Simulation summary

r²SCAN gives LiV6O7 (space group C2/m) an elongation of the equilibrium morphology of 1.03, a flatness of the Wulff construction of 1, an average surface energy of the equilibrium crystal shape of 1.35 J m⁻², a formation energy E_f of 5 nm NPs of -2.213 eV per atom and a Wadell sphericity of the Wulff polyhedron of 0.82.
r²SCAN gives Sc5SiTe5 (space group C2/m) an elongation of the equilibrium morphology of 1.15, a flatness of the Wulff construction of 1.152, a largest {hkl} Wulff area fraction of 39 %, an average surface energy of the equilibrium crystal shape of 0.46 J m⁻², a formation energy E_f of 5 nm NPs of -1.191 eV per atom and a Wadell sphericity of the Wulff polyhedron of 0.82.
r²SCAN gives Fe4Ir (space group I4/m) an elongation of the equilibrium morphology of 1, a flatness of the Wulff construction of 1, an average surface energy of the equilibrium crystal shape of 2.613 J m⁻², a formation energy E_f of 5 nm NPs of 0.117 eV per atom and a Wadell sphericity of the Wulff polyhedron of 0.97.
r²SCAN predicts that CaB2O4-I has an elongation of the equilibrium morphology of 1.128, a flatness of the Wulff construction of 1.73, a largest {hkl} Wulff area fraction of 38 %, an average surface energy of the equilibrium crystal shape of 0.65 J m⁻², a formation energy E_f of 5 nm NPs of -2.848 eV per atom and a Wadell sphericity of the Wulff polyhedron of 0.83.
r2SCAN+rVV10 predicts that Li4Ba3Sn8 (space group C2/m) has an elongation of the equilibrium morphology of 1.03, a flatness of the Wulff construction of 1.233, a largest {hkl} Wulff area fraction of 27 %, an average surface energy of the equilibrium crystal shape of 0.64 J m⁻², a formation energy E_f of 5 nm NPs of -0.469 eV per atom and a Wadell sphericity of the Wulff polyhedron of 0.92.